r2SCAN+rVV10 with HSE06 band edges gives a tetragonal AlGaAs2(100) [zincblende (110)]/rhombohedral BaTiO3(11-20) stack a valence band offset ΔEv (positive if lower in BaTiO3) of 3.49 eV and a conduction band offset ΔEc (positive if lower in BaTiO3) of 1.57 eV.
r2SCAN+rVV10 with HSE06 band edges gives a cubic GeTe(110)/M-LiTa3O8(110) stack a valence band offset ΔEv (positive if lower in LiTa3O8) of 4.83 eV and a conduction band offset ΔEc (positive if lower in LiTa3O8) of 0.20 eV.
r2SCAN+rVV10 with HSE06 band edges gives a tetragonal PrSF(001)/orthorhombic PdS2(001) stack (remark: 4f levels left out) a valence band offset ΔEv (positive if lower in PdS2) of -1.30 eV and a conduction band offset ΔEc (positive if lower in PdS2) of -0.13 eV.
r2SCAN+rVV10 with HSE06 band edges gives P21/m ZrSe3(001) on I-4 ZnAl2Se4(100) a valence band offset ΔEv (positive if lower in ZnAl2Se4) of 1.71 eV and a conduction band offset ΔEc (positive if lower in ZnAl2Se4) of -0.58 eV.
r2SCAN+rVV10 with HSE06 band edges gives a tetragonal CdZnTe2(100) [zincblende (110)]/cubic K2Pt(110) stack a valence band offset ΔEv (positive if lower in K2Pt) of 0.42 eV and a conduction band offset ΔEc (positive if lower in K2Pt) of 0.13 eV.
r2SCAN+rVV10 with HSE06 band edges predicts that a tetragonal ZnSnAs2(101)/tetragonal Ba2ZnN2(110) stack has a valence band offset ΔEv (positive if lower in Ba2ZnN2) of 0.55 eV and a conduction band offset ΔEc (positive if lower in Ba2ZnN2) of 0.01 eV.
r2SCAN+rVV10 with HSE06 band edges predicts that a cubic HfO2(110)/monoclinic Nb2O5(100) stack has a valence band offset ΔEv (positive if lower in Nb2O5) of -0.02 eV and a conduction band offset ΔEc (positive if lower in Nb2O5) of 1.30 eV.
r2SCAN+rVV10 with HSE06 band edges predicts that a tetragonal CuInSe2(110)/tetragonal Ga2AsP(112) [zincblende (110)] stack, fit 2 (remark: not checked against measurements) has a valence band offset ΔEv (positive if lower in Ga2AsP) of -0.10 eV and a conduction band offset ΔEc (positive if lower in Ga2AsP) of -1.12 eV.